DFT results

We ran r2SCAN, Reuss's bound at 300 K on Al3Ga3O8 (Cm, no. 8) and found that its BR (300 K, r2SCAN) is 134.5 GPa.